Calculated properties

PSeCl [P3m1] / HSE03 / computed band gap: 1.35 eV
tetragonal NH₄Cl (ammonium chloride) [No. 129] / rev-vdW-DF2 / computed band gap: 5.10 eV
rhombohedral Sn₂ZnSrO₆ [No. 146] / HSE06 hybrid DFT / computed band gap: 3.48 eV
monoclinic Ni₄La₃Si₂ [No. 12] / r2SCAN meta-GGA / computed band gap: 0.00 eV
orthorhombic PtIrSr₂CN [No. 22] / r2SCAN+SOC / computed band gap: 0.00 eV
hexagonal CeLaBr₆ [No. 174] / HSE06 hybrid DFT / computed band gap: 4.32 eV
monoclinic Zn₂CdMgTe₄ [No. 8] / DFT (PBEsol) / computed band gap: 1.18 eV
tetragonal Rh₅MnSc₂B₂ [No. 127] / r2SCAN meta-GGA / computed band gap: 0.00 eV
K2NiH4 [I4/mmm] / HSE06 hybrid DFT / computed band gap: 3.15 eV
orthorhombic SnNiMg₄ [No. 71] / r2SCAN meta-GGA / computed band gap: 0.00 eV
trigonal Hg₆STe₅ [No. 156] / M06-2X / computed band gap: 2.03 eV
orthorhombic Ca₄SiGeO₈ [No. 65] / HSE06 hybrid DFT (remark: doubtful: two programs disagree under PBEsol) / computed band gap: 5.89 eV
monoclinic CeNa₂SbS₄ [No. 10] / r2SCAN meta-GGA / computed band gap: 0.50 eV
Rb8In27Sb19 [R3m] / HSE06 hybrid DFT / computed band gap: 0.48 eV
triclinic AgTa₂F₁₂ [No. 2] / HSE06+D3(BJ) / computed band gap: 0.00 eV
HfTiSnO6 [P42nm] / TASK / computed band gap: 2.99 eV
monoclinic HgCu₂SiTe₃Se [No. 8] / HSE06 hybrid DFT / computed band gap: 0.78 eV
trigonal ScYCs₂S₄ [No. 164] / GW (G0W0 from r2SCAN) / computed band gap: 3.59 eV
tetragonal ordered Mg₀.₅Hg₀.₅Te [No. 122], at 1 GPa / HSE06 hybrid DFT / computed band gap: 1.67 eV
tetragonal Ga₂GeSe [No. 122] / r2SCANh / computed band gap: 1.34 eV
monoclinic ordered CrSn₀.₅Si₁.₅ [No. 5] / HSE06 hybrid DFT / computed band gap: 0.42 eV
orthorhombic MgPoO₃ [No. 62] / HSE06 hybrid DFT / computed band gap: 4.22 eV
monoclinic PuYNBr₃ [No. 12] / HSE06 hybrid DFT / computed band gap: 2.07 eV
monoclinic Ta₂O₅ (tantalum pentoxide) [No. 12] / r2SCAN meta-GGA (remark: doubtful: a label or description may not fit the structure that was computed) / computed band gap: 3.61 eV [measured: Ta2O5 (phase not stated): band gap 4.0 eV (n-type)]